Task: estimate the GGA-PBEsol result for Ga4N3P in P3m1.
Answer: unit-cell volume 106.2 Å³, number of formula units Z 1 and volume per atom 13.28 Å³

Q: What does HSE give for Sr2FeNbO6 in P21/c (remark: not the ground state)?
A: The unit-cell volume is 248.6 Å³ and the number of atoms in the cell is 20.

Q: What does SCAN give for CaPb3 in Pm-3m?
A: The unit-cell volume (Z = 1) is 116.3 Å³.

Q: What does r²SCAN give for InGa11B4O24 in Pm?
A: The unit-cell volume is 375.2 Å³ and the number of formula units Z is 1.

Task: estimate the GGA-PBEsol result for Ga2AlPAs2 in P3m1.
Answer: unit-cell volume (Z = 1) 131.5 Å³ and volume per atom 21.91 Å³

Task: estimate the r²SCAN result for TaW in Cmmm.
Answer: unit-cell volume (4 atoms) 67.13 Å³

Task: estimate the GGA-PBE result for GdPdSb in P63mc.
Answer: unit-cell volume (6 atoms) 139.1 Å³

Task: estimate the GGA-PBEsol result for orthorhombic strontium fluoride.
Answer: unit-cell volume 173.7 Å³, number of atoms in the cell 12 and volume per atom 14.48 Å³